First-principles data

According to PBEsol+DMFT, monoclinic Nb2SnReSe8 in Cm, monoclinic (+0.75% strain applied along the [010] axis) has a Sommerfeld coefficient γ of 13.96 mJ/(mol K²).